WC gives B2 NiGa [Pm-3m] a D(E) averaged from about 0.2 eV below to about 0.2 eV above E_F of 0.427 states/eV per atom, a mean Fermi velocity ⟨v_F⟩ of 7.314 10⁵ m/s, a directionally averaged bare plasma frequency of 7.299 eV and a direction-averaged resistivity scaling figure of merit (ρ_0λ) of 6.995 10⁻¹⁶ Ω m². LAK gives vanadium diboride [P6/mmm] (constrained to the TaB2 lattice) a D(E) averaged from about 0.2 eV below to about 0.2 eV above E_F of 0.529 states/eV per atom and a mean Fermi velocity ⟨v_F⟩ of 4.074 10⁵ m/s. DFT (PBEsol) gives NiSn2 [P-3m1] a D(E) averaged from about 0.2 eV below to about 0.2 eV above E_F of 0.412 states/eV per atom, a mean Fermi velocity ⟨v_F⟩ of 9.049 10⁵ m/s, a Voigt–Reuss–Hill shear modulus of 26.47 GPa, a Hill Young's modulus E_H of 71.30 GPa, a C11 of 99.76 GPa and a C12 of 56.83 GPa. DFT (PBE) predicts that fcc lanthanum (+1% (001) biaxial strain) has a D(E) averaged from about 0.2 eV below to about 0.2 eV above E_F of 1.963 states/eV per atom, a mean Fermi velocity ⟨v_F⟩ of 4.016 10⁵ m/s, a directionally averaged bare plasma frequency of 5.207 eV, an unscreened plasma energy in the basal plane of 5.205 eV, a c-axis unscreened plasma energy of 5.212 eV and a direction-averaged resistivity scaling figure of merit (ρ_0λ) of 8.046 10⁻¹⁶ Ω m². r2SCAN meta-GGA gives rocksalt niobium monocarbide (+1.6% (111) biaxial strain) a D(E) averaged from about 0.2 eV below to about 0.2 eV above E_F of 0.360 states/eV per atom, a mean Fermi velocity ⟨v_F⟩ of 8.228 10⁵ m/s, a directionally averaged bare plasma frequency of 7.547 eV, an unscreened plasma energy in the basal plane of 7.484 eV, a c-axis unscreened plasma energy of 7.672 eV and a direction-averaged resistivity scaling figure of merit (ρ_0λ) of 7.215 10⁻¹⁶ Ω m². WC predicts that β-tin Si [I41/amd] has a D(E) averaged from about 0.2 eV below to about 0.2 eV above E_F of 0.354 states/eV per atom and a mean Fermi velocity ⟨v_F⟩ of 12.54 10⁵ m/s. DFT (PBE) gives phi-AgIn2 [I4/mcm] (under 1 GPa pressure) a D(E) averaged from about 0.2 eV below to about 0.2 eV above E_F of 0.409 states/eV per atom. DFT (PBEsol) predicts that cobalt monoboride [Pm-3m] has a D(E) averaged from about 0.2 eV below to about 0.2 eV above E_F of 0.416 states/eV per atom, a mean Fermi velocity ⟨v_F⟩ of 2.907 10⁵ m/s, a directionally averaged bare plasma frequency of 5.089 eV and a direction-averaged resistivity scaling figure of merit (ρ_0λ) of 11.27 10⁻¹⁶ Ω m². PBE+D3(BJ) predicts that a two-dimensional crystal of tin ditelluride (bilayer, 0° twist, Te atop Te) (remark: doubtful) has a D(E) averaged from about 0.2 eV below to about 0.2 eV above E_F of 0.483 states/eV per atom. DFT-LDA predicts that Ru2CuAl [I-4m2] has a D(E) averaged from about 0.2 eV below to about 0.2 eV above E_F of 0.951 states/eV per atom and a mean Fermi velocity ⟨v_F⟩ of 2.673 10⁵ m/s. DFT-LDA gives tungsten aluminum boride MAB phase a D(E) averaged from about 0.2 eV below to about 0.2 eV above E_F of 0.198 states/eV per atom. r2SCAN meta-GGA gives Ge2SiC [P-4m2] (+3% (001) biaxial strain) a D(E) averaged from about 0.2 eV below to about 0.2 eV above E_F of 0.039 states/eV per atom, a strain energy of 18.61 meV per atom and an avg. in-plane stress (+ = tension) of 5.891 GPa. PW91 gives δ-AuSn (+0.8% (11-20) biaxial strain) a D(E) averaged from about 0.2 eV below to about 0.2 eV above E_F of 0.346 states/eV per atom, a mean Fermi velocity ⟨v_F⟩ of 11.35 10⁵ m/s, a strain energy of 0.691 meV per atom and an avg. in-plane stress (+ = tension) of 0.625 GPa. r2SCAN meta-GGA gives Ge7C [P3m1] a D(E) averaged from about 0.2 eV below to about 0.2 eV above E_F of 0.100 states/eV per atom. DFT (PBEsol) predicts that B2 BePd [Pm-3m] has a D(E) averaged from about 0.2 eV below to about 0.2 eV above E_F of 0.402 states/eV per atom, a mean Fermi velocity ⟨v_F⟩ of 6.021 10⁵ m/s, a Voigt–Reuss–Hill shear modulus of 71.88 GPa, a Hill Young's modulus E_H of 191.8 GPa, a C11 of 261.7 GPa and a C12 of 158.3 GPa. PW91 gives face-centered cubic gold a D(E) averaged from about 0.2 eV below to about 0.2 eV above E_F of 0.293 states/eV per atom and a mean Fermi velocity ⟨v_F⟩ of 13.27 10⁵ m/s. DFT-LDA predicts that the IrCoAl2(110) surface [Fm-3m] (12.4 Å thin film) has a D(E) averaged from about 0.2 eV below to about 0.2 eV above E_F of 0.412 states/eV per atom. r2SCAN meta-GGA predicts that AlB2-type scandium diboride [P6/mmm] (shear strain of +1.5% between the [11-20] and [0001] directions) has a D(E) averaged from about 0.2 eV below to about 0.2 eV above E_F of 0.281 states/eV per atom, a mean Fermi velocity ⟨v_F⟩ of 6.305 10⁵ m/s, a directionally averaged bare plasma frequency of 5.579 eV, a direction-averaged resistivity scaling figure of merit (ρ_0λ) of 10.60 10⁻¹⁶ Ω m², a strain energy of 1.333 meV per atom and a shear stress τ of 2.839 GPa. r²SCAN+rVV10 gives K [Im-3m] (at 4 GPa) a D(E) averaged from about 0.2 eV below to about 0.2 eV above E_F of 0.628 states/eV per atom and a mean Fermi velocity ⟨v_F⟩ of 8.498 10⁵ m/s. PBE+rVV10L predicts that hcp magnesium metal (+1.5% (10-10) biaxial strain) has a D(E) averaged from about 0.2 eV below to about 0.2 eV above E_F of 0.426 states/eV per atom, a directionally averaged bare plasma frequency of 7.803 eV, a direction-averaged resistivity scaling figure of merit (ρ_0λ) of 9.434 10⁻¹⁶ Ω m² and an avg. in-plane stress (+ = tension) of 0.529 GPa. DFT-LDA gives Heusler ScPd2In [Fm-3m] a D(E) averaged from about 0.2 eV below to about 0.2 eV above E_F of 0.488 states/eV per atom and a mean Fermi velocity ⟨v_F⟩ of 6.415 10⁵ m/s. DFT (PBEsol) predicts that AuCu3-type YPt3 (+2% (001) biaxial strain) has a D(E) averaged from about 0.2 eV below to about 0.2 eV above E_F of 0.705 states/eV per atom, a mean Fermi velocity ⟨v_F⟩ of 3.973 10⁵ m/s, a directionally averaged bare plasma frequency of 4.867 eV, an unscreened plasma energy in the basal plane of 4.804 eV, a c-axis unscreened plasma energy of 4.990 eV and a direction-averaged resistivity scaling figure of merit (ρ_0λ) of 10.45 10⁻¹⁶ Ω m². DFT (PBE) predicts that Ta2TiVC4 [C2/m] has a D(E) averaged from about 0.2 eV below to about 0.2 eV above E_F of 0.407 states/eV per atom. DFT (PBEsol) predicts that Ga3Ni2 [P-3m1] has a D(E) averaged from about 0.2 eV below to about 0.2 eV above E_F of 0.273 states/eV per atom, a directionally averaged bare plasma frequency of 5.507 eV, an unscreened plasma energy in the basal plane of 5.904 eV, a c-axis unscreened plasma energy of 4.614 eV, a direction-averaged resistivity scaling figure of merit (ρ_0λ) of 12.77 10⁻¹⁶ Ω m² and an ab-plane ρ × λ of 11.25 10⁻¹⁶ Ω m².